Computed values

| compound | symmetry | functional | result |
|---|---|---|---|
| NbPTe$_3$Se | P$\bar{1}$, no. 2 | r2SCAN+rVV10 | cell volume V 1307 Å³; number of formula units Z 8; volume per atom 27.22 Å³ |
| platinum | - | r2SCAN meta-GGA | cell volume V 61.32 Å³; number of atoms in the cell 4 |
| Al(SeO$_3$)Br·6H$_2$O | R3, no. 146 | r2SCAN meta-GGA | cell volume V (hexagonal axes, Z = 3) 709.2 Å³ |
| ZrV2C2 | Immm | r2SCAN+SOC | cell volume V (10 atoms) 123.2 Å³ |
| GaInSbAs | R3m, no. 160 | AM05 | cell volume V (hexagonal axes) 700.9 Å³; number of formula units Z 6 |
| Ga$_3$BAs$_4$ | P$\bar{4}$3m, no. 215 | PBE+D4 | cell volume V 161.4 Å³; number of formula units Z 1 |
| gold | - | EAM (force field) | cell volume V (4 atoms) 67.92 Å³ |
| ZnPd$_3$Hf$_2$ | P$\bar{3}$m1, no. 164 | r2SCAN meta-GGA | cell volume V 101.1 Å³; number of atoms in the cell 6 |
| Ge$_3$N$_2$P$_2$ | Pm, no. 6 | MACE-MPA-0 (machine-learned potential) | cell volume V (14 atoms) 231.4 Å³; volume per atom 16.53 Å³ |
| AuNa$_3$ | Cmme, no. 67 | DFT (PBEsol) | cell volume V (16 atoms) 451.4 Å³ |
| eriochalcite (CuCl$_2$·2H$_2$O) | - | r2SCAN+U+rVV10 | cell volume V 212.9 Å³; number of formula units Z 2; volume per atom 11.83 Å³ |
| Pt$_5$V | Cmmm, no. 65 | BEEF-vdW | cell volume V (12 atoms) 185.0 Å³ |